r2SCAN+rVV10 gives a HfRu(110) (Pm-3m)/ZnF$_{2}$(100) (P4$_{2}$/mnm) junction (remark: this method failed a lab check: work of separation) a work of separation of 2.55 J/m².
DFT (PBEsol) predicts that strontium copper nickel fluoride (SrCu$_{2}$NiF$_{8}$) (No. 10) (remark: not the ground state) has a lowest optical phonon at the zone centre (negative if imaginary) of -201.8 cm⁻¹.
r2SCAN with HSE06 band edges predicts that crystalline AuNb deposited on amorphous Al$_{2}$O$_{3}$, with 2 interfacial O atoms per nm² (remark: a learned potential made the glass; doubtful) has a hole barrier of 3.912 eV.
r2SCAN shifted to the HSE06 gap + spin-orbit coupling predicts that calcium lead selenide (CaPbSe$_{2}$) (No. 123) has a calculated onset above band gap of 0.19 eV, an onset of direct absorption at 10 per μm of 1.46 eV, a direct absorption at 589 nm of 25 per μm and an efficiency of an ideal solar cell 0.5 μm thick by direct absorption of 2.9 %.